| Compound | Space group | Functional | Result |
|---|---|---|---|
| RbCl2 | I4/mmm | r2SCAN | unit cell volume 423.4 Å³; number of formula units Z 4 |
| MgZn3O4 | Amm2 | PET-OMat-S (machine-learned potential) | cell volume V 197.6 Å³; number of formula units Z 2 |
| In$_2$AlSb$_3$ | No. 44 | PET-MAD-S 1.6 (machine-learned potential) | unit-cell volume 396.4 Å³; number of atoms in the cell 12 |
| Pd5AuSn2 | Amm2 | PBEsol | unit cell volume 257.1 Å³; number of atoms in the cell 16 |
| Ca$_3$ReH$_7$ | No. 194 | r2SCAN | conventional cell volume (Z = 2) 283.6 Å³ |
| VGe$_2$Sb | No. 160 | revTPSS | unit cell volume (hexagonal axes, 12 atoms) 230.1 Å³; volume per atom 19.17 Å³ |
| ScSBr | No. 12 | r2SCAN+rVV10 | unit cell volume 334.9 Å³; number of atoms in the cell 12 |
| Mo$_2$Ni$_3$Ge | No. 194 | r2SCAN | unit cell volume (Z = 2) 149.2 Å³; volume per atom 12.43 Å³ |